strontium copper silicide (SrCuSi$_3$) [I4mm]; MACE-MPA-0 (machine-learned potential); shear modulus (Hill average): 37.21 GPa; Young's modulus (Hill average): 96.78 GPa; elastic constant C11: 113.4 GPa; elastic constant C12: 55.90 GPa; elastic constant C13: 61.50 GPa; elastic constant C33: 151.1 GPa
W$_2$Co intermetallic [Fmmm]; PET-OMAD-S (machine-learned potential); shear modulus (Hill average): 116.7 GPa; Young's modulus (Hill average): 309.4 GPa; Poisson's ratio (Hill average): 0.325; longitudinal speed of sound in a polycrystal: 5.133 km/s; transverse speed of sound in a polycrystal: 2.612 km/s; elastic Debye temperature: 363.3 K
MnFePt$_2$Ni$_8$ intermetallic [C2/m]; PET-OMat-S (machine-learned potential); shear modulus (Hill average): 90.88 GPa; Young's modulus (Hill average): 224.0 GPa; highest zone-centre vibration of the computed cell: 273.7 cm⁻¹; energy of mixing from MnPtNi4 and FePtNi4 in the Cmmm structure: 0.199 meV/atom; Poisson's ratio (Hill average): 0.232; longitudinal speed of sound in a polycrystal: 4.812 km/s
strontium rhodium phosphide (SrRh$_4$P$_3$) [P4/mmm]; PET-MAD-S 1.6 (machine-learned potential); shear modulus (Hill average): 48.77 GPa; Young's modulus (Hill average): 127.6 GPa; elastic constant C11: 229.5 GPa; elastic constant C12: 103.7 GPa; elastic constant C13: 60.51 GPa; elastic constant C33: 138.8 GPa
InAl2NAs2 [P3m1]; vdW-DF3-opt2; shear modulus (Hill average): 37.35 GPa; Young's modulus (Hill average): 96.69 GPa; elastic constant C11: 135.0 GPa; elastic constant C12: 52.45 GPa; elastic constant C13: 42.96 GPa; elastic constant C33: 159.0 GPa
scandium niobium oxide (ScNb$_2$O$_6$) [P2$_1$/c]; SevenNet-l3i5 (machine-learned potential); shear modulus (Hill average): 65.06 GPa; Young's modulus (Hill average): 174.8 GPa; Poisson's ratio (Hill average): 0.344; longitudinal speed of sound in a polycrystal: 7.455 km/s; transverse speed of sound in a polycrystal: 3.639 km/s; elastic Debye temperature: 527.6 K
WMo2Pt [Ama2]; PET-MAD-S 1.6 (machine-learned potential); shear modulus (Hill average): 99.70 GPa; Young's modulus (Hill average): 263.5 GPa; Poisson's ratio (Hill average): 0.322; longitudinal speed of sound in a polycrystal: 4.987 km/s; transverse speed of sound in a polycrystal: 2.557 km/s; elastic Debye temperature: 341.7 K
barium lanthanum tantalum oxide (Ba$_2$LaTaO$_6$) [C2/m]; DFT-PBEsol; shear modulus (Hill average): 44.52 GPa; Young's modulus (Hill average): 120.1 GPa; Poisson's ratio (Hill average): 0.348; longitudinal speed of sound in a polycrystal: 5.142 km/s; transverse speed of sound in a polycrystal: 2.481 km/s